DFT results

- tantalum molybdenum oxide (TaMoO₄) (space group I4₁md, tetragonal): DFT-HSE06 largest absolute integrated magnetization in any Mo atomic sphere 0.55 μ_B